First-principles data

1. Ni<sub>12</sub>GeSb<sub>3</sub> (#123): DFT-r2SCAN conventional cell volume 195.0 Å³, number of atoms in the cell 16, volume per atom 12.19 Å³
2. rhombohedral titanium trifluoride: PBE+D3 conventional cell volume (hexagonal axes, Z = 6) 364.1 Å³
3. Cd<sub>2</sub>OFCl (#67): SevenNet-l3i5 (machine-learned potential) conventional cell volume (20 atoms) 481.5 Å³
4. CrZrN<sub>2</sub>Cl (#22): SevenNet-l3i5 (machine-learned potential) conventional cell volume (20 atoms) 302.7 Å³
5. Hf<sub>2</sub>SnS<sub>2</sub>Se<sub>4</sub> (#156): r²SCAN+D3(BJ)-ATM conventional cell volume 222.8 Å³, number of formula units Z 1
6. CuAgCl<sub>2</sub> (#115): AM05 conventional cell volume (Z = 1) 88.27 Å³
7. Cs<sub>2</sub>CuIrBr<sub>6</sub> (#225): MACE-MPA-0 (machine-learned potential) conventional cell volume (40 atoms) 1209 Å³
8. Ti<sub>2</sub>AlAg (#123): DFT-r2SCAN conventional cell volume 65.44 Å³, number of atoms in the cell 4, volume per atom 16.36 Å³
9. CaBe<sub>2</sub>N<sub>2</sub> (#140): DFT-HSE06 conventional cell volume 209.2 Å³, number of atoms in the cell 20
10. TlInSeBr6 (I-4): PET-MAD-S 1.6 (machine-learned potential) conventional cell volume 568.3 Å³, number of formula units Z 2
11. Nb<sub>2</sub>WCrN<sub>4</sub> (#38): PET-OMat-S (machine-learned potential) conventional cell volume (16 atoms) 164.0 Å³, volume per atom 10.25 Å³
12. zinc-blende InP (F-43m): PBE+D3(BJ) conventional cell volume 203.5 Å³, number of atoms in the cell 8
13. HfGeTe<sub>4</sub> (#36): HSE06+D3 conventional cell volume (Z = 4) 652.8 Å³
14. cadmium diarsenide (#98): DFT-r2SCAN conventional cell volume (12 atoms) 305.5 Å³
15. La2RuCuN (P4/mmm): DFT-r2SCAN conventional cell volume 104.0 Å³, number of formula units Z 1
16. NdBi<sub>2</sub>O<sub>4</sub>Br (#123): DFT-r2SCAN conventional cell volume (Z = 1) 145.4 Å³, volume per atom 18.18 Å³
17. fcc titanium: DFT-PBE conventional cell volume 69.07 Å³, number of atoms in the cell 4, volume per atom 17.27 Å³
18. VCr<sub>2</sub>Cu (#99): DFT-r2SCAN conventional cell volume 102.4 Å³, number of formula units Z 2
19. AgCdInSb<sub>2</sub> (#36): DFT-PBE conventional cell volume (Z = 4) 526.6 Å³
20. Ga2InAsSb2 (I-4m2): MACE-MPA-0 (machine-learned potential) conventional cell volume 289.2 Å³, number of formula units Z 2, volume per atom 24.10 Å³
21. Fe<sub>2</sub>Co<sub>2</sub>AlB<sub>4</sub> (#71): DFT-r2SCAN conventional cell volume 152.8 Å³, number of formula units Z 2
22. EuCd(OH)2Cl2 (P3m1): DFT-r2SCAN conventional cell volume (8 atoms) 131.8 Å³
23. lithium azide (#12): DFT-r2SCAN conventional cell volume 185.1 Å³, number of formula units Z 4, volume per atom 11.57 Å³
24. CsLiSO4 (Pnma): PBE+D3 conventional cell volume 456.4 Å³, number of atoms in the cell 28
25. sulphur trioxide (#52): PET-OMAD-S+D3(BJ) (machine-learned potential) conventional cell volume 133.1 Å³, number of formula units Z 4, volume per atom 8.318 Å³
26. fluorite-type magnesium hydride: DFT-r2SCAN conventional cell volume 104.7 Å³, number of formula units Z 4, volume per atom 8.724 Å³
27. Sr<sub>2</sub>NiMnO<sub>6</sub> (#164): r²SCAN+U conventional cell volume (Z = 1) 121.6 Å³
28. zircon-type lutetium orthovanadate: DFT-HSE06 conventional cell volume (24 atoms) 307.4 Å³
29. bcc iron (#229): SevenNet-0 (machine-learned potential) conventional cell volume 23.04 Å³, number of atoms in the cell 2
30. AgCd<sub>2</sub>GaSe<sub>2</sub>S<sub>2</sub> (#6): r²SCAN+rVV10 conventional cell volume (Z = 1) 200.1 Å³, volume per atom 25.01 Å³
31. HgCd<sub>2</sub>F<sub>6</sub> (#71): r²SCAN+rVV10 conventional cell volume 238.5 Å³, number of atoms in the cell 18
32. BaCu (Pm-3m): MACE-MPA-0 (machine-learned potential) conventional cell volume 62.35 Å³, number of atoms in the cell 2, volume per atom 31.18 Å³